First-principles data

Compound & Symmetry & Case & Functional & Result \\
\hline
Sr$_2$FeAuO$_6$ & C2/m, #12 & - & r2SCAN+U & energy above hull 73 meV/atom; density 7.06 g/cm³; formation energy with spin-orbit coupling -1.861 eV/atom \\
lutetium scandium oxide & P6$_3$cm, #185 & - & r2SCAN & largest Pockels coefficient 1.96 pm/V; largest n3r 17.0 pm/V; largest n3r over the permittivity along the field 0.86 pm/V \\
BaSrPdSi3 & Fmmm & - & r2SCAN & wavelength (dip in reflectance) 480 nm; reflectance (dip in reflectance) 32 % \\
InCrCl6 & C2 & - & r2SCAN+U+rVV10 & mean on site force constant (In) 169 N/m; mean on site force constant (Cr) 226 N/m; mean on site force constant (Cl) 93 N/m \\
Lu$_2$TiO$_5$ & C2/c, #15 & holes & r2SCAN + spin-orbit coupling & Seebeck coefficient at 600 K (doping 1e+18 per cm³) 811 μV/K; Seebeck coefficient at 600 K (doping 1e+19 per cm³) 612 μV/K; Seebeck coefficient at 600 K (doping 1e+20 per cm³) 415 μV/K; Seebeck coefficient at 600 K (doping 1e+21 per cm³) 225 μV/K \\
CoAl4B2O10 & P21/c & at 600 K & r2SCAN+U & lattice thermal conductivity 6.0 W/(m K); isotopically pure lattice thermal conductivity 6.1 W/(m K); lattice thermal conductivity in 100 nm grains 5.0 W/(m K); lattice thermal diffusivity 1.4 mm²/s; isochoric heat capacity 4.25 MJ/(m³ K); heat capacity weighted anharmonic linewidth percent of frequency 2.3 \\
ZrPtSi & Pnma, #62 & holes & HSE06 + spin-orbit coupling & Seebeck coefficient at 300 K (doping 1e+18 per cm³) -20 μV/K; Seebeck coefficient at 300 K (doping 1e+19 per cm³) -19 μV/K; Seebeck coefficient at 300 K (doping 1e+20 per cm³) 1 μV/K; Seebeck coefficient at 300 K (doping 1e+21 per cm³) 51 μV/K \\
CsCa$_3$Cu$_4$Cl$_{12}$ & R32, #155 & - & r2SCAN+U+rVV10 & resistivity times mean free path along worst axis 675 ×10⁻¹⁶ Ω m²; spin polarisation of current -100 % \\
Gd2GeAt2 & R-3m & - & r2SCAN+rVV10 shifted to the HSE06 gap & calculated onset above band gap 0.29 eV; onset of direct absorption at 10 per μm 0.90 eV; direct absorption at 589 nm 23 per μm; efficiency of an ideal solar cell 0.5 μm thick by direct absorption 13.3 % \\
CaTi$_4$O$_8$ & P$\bar{1}$, #2 & - & r2SCAN+U & mean electron mass 2.10 electron masses \\
TaTiZn$_4$ & Pmmm, #47 & - & PBEsol & lowest optical phonon at the zone centre (negative if imaginary) 96.16 cm⁻¹; electron-phonon coupling constant λ 0.526; electrons' mean free path at 300 K 3.137 nm \\
Zr$_2$VSi$_2$Ge & Cmmm, #65 & - & PBEsol & volume 16 Å³ per atom \\